Simulation summary

Crystal & Symmetry & Method & Calculated band gap [eV] \\
\hline
RaCdOTe & P6$_3$mc & HSE06 & 2.39 \\